formula & symmetry & theory & result \\
\hline
Ce2RhN3 & Immm & r²SCAN & Ce 5d partial density of states at the Fermi level per eV per Ce atom 0.19; Ce 4f partial density of states at the Fermi level per eV per Ce atom 0.77; Rh 4d partial density of states at the Fermi level per eV per Rh atom 0.53; N 2p partial density of states at the Fermi level per eV per N atom 0.11 \\
YNi2Ga2 & I4/mmm & r²SCAN & Y 4d partial density of states at the Fermi level per eV per Y atom 0.71; Ni 3d partial density of states at the Fermi level per eV per Ni atom 0.60; Ga 4s partial density of states at the Fermi level per eV per Ga atom 0.044; Ga 4p partial density of states at the Fermi level per eV per Ga atom 0.40 \\
RhPtZnIn & Pmmm & r²SCAN & Rh 4d partial density of states at the Fermi level per eV per Rh atom 0.41; Pt 5d partial density of states at the Fermi level per eV per Pt atom 0.14; Zn 3d partial density of states at the Fermi level per eV per Zn atom 0.008; In 5s partial density of states at the Fermi level per eV per In atom 0.044; In 5p partial density of states at the Fermi level per eV per In atom 0.19 \\
Pd8ZnSe2 & Cm & r²SCAN & Pd 4d partial density of states at the Fermi level per eV per Pd atom 0.39; Zn 3d partial density of states at the Fermi level per eV per Zn atom 0.006; Se 4p partial density of states at the Fermi level per eV per Se atom 0.45 \\